Sr₂La₂Ag₂Se₅S (No. 12) by PBEsol+D3(BJ) (remark: doubtful: it includes the strain energy of another functional's geometry) => alloy formation enthalpy from the C2/m parent compounds SrLaAgSe₃ and SrLaAgS₃ 6.689 meV per atom